r²SCAN gives ordered Cr₂Se₁.₅S₁.₅ (space group R3) (T/K = 300) an intragrain lattice thermal conductivity along a for a grain size of 100 nm of 5.9 W/mK, a lattice thermal conductivity along the b axis within a single 100 nm grain of 5.9 W/mK and a grain-interior phonon thermal conductivity parallel to c at 100 nm grain size of 3.6 W/mK.
r2SCAN+U gives cobalt aluminum oxide (Co₂AlO₄) (space group Imma) (T/K = 600) an intragrain lattice thermal conductivity along a for a grain size of 100 nm of 12 W/mK, a lattice thermal conductivity along the b axis within a single 100 nm grain of 12 W/mK and a grain-interior phonon thermal conductivity parallel to c at 100 nm grain size of 10 W/mK.
r2SCAN+rVV10 gives Cd4ZnSe5 (space group R3m) (at 300 K) an intragrain lattice thermal conductivity along a for a grain size of 100 nm of 2.5 W/mK, a lattice thermal conductivity along the b axis within a single 100 nm grain of 2.5 W/mK and a grain-interior phonon thermal conductivity parallel to c at 100 nm grain size of 1.8 W/mK.
r2SCAN+rVV10 predicts that MnIn₂SeS₃ (space group P1) (T/K = 300) has an intragrain lattice thermal conductivity along a for a grain size of 100 nm of 2.3 W/mK, a lattice thermal conductivity along the b axis within a single 100 nm grain of 2.5 W/mK and a grain-interior phonon thermal conductivity parallel to c at 100 nm grain size of 3.2 W/mK.
r2SCAN+rVV10 gives CdAlSbTe (space group R3m) (T/K = 300) an intragrain lattice thermal conductivity along a for a grain size of 100 nm of 5.2 W/mK, a lattice thermal conductivity along the b axis within a single 100 nm grain of 5.2 W/mK and a grain-interior phonon thermal conductivity parallel to c at 100 nm grain size of 3.0 W/mK.
r2SCAN+U gives magnesium iron iridium oxide (MgFeIrO₆) (space group P-31c) (T/K = 600) (remark: metallic, and in good metals electrons carry most of the heat; the lattice part leaves out scattering by electrons, so may be too high) an intragrain lattice thermal conductivity along a for a grain size of 100 nm of 2.4 W/mK, a lattice thermal conductivity along the b axis within a single 100 nm grain of 2.4 W/mK and a grain-interior phonon thermal conductivity parallel to c at 100 nm grain size of 2.2 W/mK.
r²SCAN gives cobalt boride (Co₅B₁₆) (space group Pmma) (T/K = 600) (remark: metallic, and in good metals electrons carry most of the heat; the lattice part leaves out scattering by electrons, so may be too high) an intragrain lattice thermal conductivity along a for a grain size of 100 nm of 3.9 W/mK, a lattice thermal conductivity along the b axis within a single 100 nm grain of 7.7 W/mK and a grain-interior phonon thermal conductivity parallel to c at 100 nm grain size of 5.1 W/mK.
r²SCAN gives YGaTeO₆ (space group P-31c) (T/K = 600) an intragrain lattice thermal conductivity along a for a grain size of 100 nm of 4.3 W/mK, a lattice thermal conductivity along the b axis within a single 100 nm grain of 4.3 W/mK and a grain-interior phonon thermal conductivity parallel to c at 100 nm grain size of 3.4 W/mK.